DFT results

## triclinic ordered Hf0.5Ti0.5O2 (space group P1), at 300 K
r2SCAN results
upper cut-off frequency enclosing 50% of the integrated spectral thermal conductivity κ(ω) for 100 nm grains: 65 cm⁻¹
upper cut-off frequency enclosing 90% of the integrated spectral thermal conductivity κ(ω) for 100 nm grains: 281 cm⁻¹